At the r2SCAN level, monoclinic YbSiN₂ (P2₁/c) shows a volume of the unit cell (Z = 4) of 200.3 Å³ and a volume per atom of 12.52 Å³. At the PBEsol level, orthorhombic W₂Nb intermetallic (Cmmm) shows a volume of the unit cell (12 atoms) of 194.4 Å³. At the r2SCAN level, rhombohedral Ni₃SnSbS₂ (R3̄m) shows a volume of the unit cell (hexagonal axes, Z = 3) of 343.6 Å³ and a volume per atom of 16.36 Å³. According to PET-OMAD-S (machine-learned potential), CGe12Si3 (P3m1) has a volume of the unit cell of 332.4 Å³ and a number of atoms in the cell of 16.